Simulation summary

crystal; space group; theory; root-mean-square band velocity at E_F [10⁵ m/s]; plasma energy along the a direction [eV]; b-axis plasma frequency [eV]; unscreened plasma frequency along c [eV]
Au5ZnSi; P4/mmm; r²SCAN; 10.89; 7.33; 7.33; 7.40
AlB2-type TiB2; P6/mmm; r²SCAN; 6.01; 3.87; 3.87; 3.62
Y3C5; P4/mmm; r²SCAN; 4.81; 3.04; 3.04; 1.61
In3SiS4; I-43m; r²SCAN; 4.10; 2.55; 2.55; 2.55
cerium trialuminide; Pm-3m; r²SCAN; 3.76; 4.37; 4.37; 4.37